Simulation summary

Y5Cu4Ga [P4/mmm]
functional: DFT-PBEsol
unit-cell volume (10 atoms): 204.7 Å³

Ti2NbAl5 [I4/mmm]
functional: PET-OMat-S (machine-learned potential)
unit-cell volume: 257.6 Å³
number of atoms in the cell: 16
volume per atom: 16.10 Å³

In2B2N3As [P3m1]
functional: r2SCAN+rVV10
unit-cell volume: 106.3 Å³
number of formula units Z: 1
volume per atom: 13.28 Å³

CsClF6 [R-3m]
functional: DFT-HSE06
unit-cell volume (hexagonal axes): 461.4 Å³
number of atoms in the cell: 24

LaNi2In [P63/mmc]
functional: DFT-PBEsol
unit-cell volume: 154.5 Å³
number of formula units Z: 2

Tl2MoF6 [P-3m1]
functional: r2SCAN+U
unit-cell volume: 150.3 Å³
number of atoms in the cell: 9
volume per atom: 16.70 Å³

TiMoN [I-4m2]
functional: PET-MAD-S 1.6 (machine-learned potential)
unit-cell volume: 143.6 Å³
number of formula units Z: 4

MgSc2ZrO6 [R3]
functional: DFT-PBEsol
unit-cell volume (hexagonal axes): 346.1 Å³
number of atoms in the cell: 30

titanium monotelluride [P-6m2]
functional: MACE-MPA-0 (machine-learned potential)
unit-cell volume: 42.10 Å³
number of formula units Z: 1

Mg2TiO4 [P4322]
functional: DFT-r2SCAN
unit-cell volume (Z = 4): 300.2 Å³

Cs3OsO4 [I4/mmm]
functional: DFT-r2SCAN
unit-cell volume (Z = 2): 370.8 Å³

SiBr4 [I-42m]
functional: rev-vdW-DF2
unit-cell volume (10 atoms): 334.5 Å³

Mg2CdZnO4 [P-4m2]
functional: DFT-PBEsol
unit-cell volume: 102.6 Å³
number of formula units Z: 1

Zn4PtO5 [P42/mmc]
functional: DFT-r2SCAN
unit-cell volume: 240.8 Å³
number of formula units Z: 2

zinc telluride [P63mc]
functional: PET-MAD-S 1.6+D3(BJ) (machine-learned potential)
unit-cell volume (Z = 6): 335.7 Å³

Na2PtO2 [Immm]
functional: DFT-PBE
unit-cell volume (Z = 2): 141.2 Å³
volume per atom: 14.12 Å³

Mn2RuBr7 [C2/m]
functional: r2SCAN+U+rVV10
unit-cell volume (Z = 4): 1084 Å³
volume per atom: 27.11 Å³

Fe2PdMn [P3m1]
functional: rVV10
remark: not the ground state; doubtful: the cell isn't fully relaxed
unit-cell volume (Z = 1): 49.04 Å³

Fe9Ge [C2/m]
functional: DFT-PBEsol
unit-cell volume: 223.3 Å³
number of formula units Z: 2
volume per atom: 11.17 Å³

Ca4Cr6ReO16 [C2]
functional: PBE+U
unit-cell volume (Z = 2): 874.3 Å³

KLiF2 [P4/mmm]
functional: DFT-r2SCAN
unit-cell volume: 60.27 Å³
number of formula units Z: 1
volume per atom: 15.07 Å³

Ta2Nb3Te4 [Cm]
functional: DFT-PBEsol
unit-cell volume: 381.1 Å³
number of formula units Z: 2

Pb2SnSSe2 [I4mm]
functional: MACE-MPA-0 (machine-learned potential)
unit-cell volume: 341.2 Å³
number of atoms in the cell: 12

K2B4O7 [P-1]
functional: DFT-HSE06
unit-cell volume (52 atoms): 631.3 Å³